* Au5Ni (P4/mmm): PET-OMat-S (machine-learned potential) unit cell volume (6 atoms) 100.2 Å³
* tetragonal CdMgS<sub>2</sub> (I4<sub>1</sub>/amd): PET-OMAD-S (machine-learned potential) unit cell volume 298.4 Å³, number of formula units Z 4